{"compound": "ThTe2Br2", "space_group": "C2/m", "method": "r2SCAN+rVV10", "layer electron affinity [eV]": 4.11, "layer thickness between outermost nuclei [Å]": 4.96, "layer strain when freed [%]": 0.0, "layer spacing in the crystal [Å]": 6.88, "shortest contact between layers [Å]": 3.40}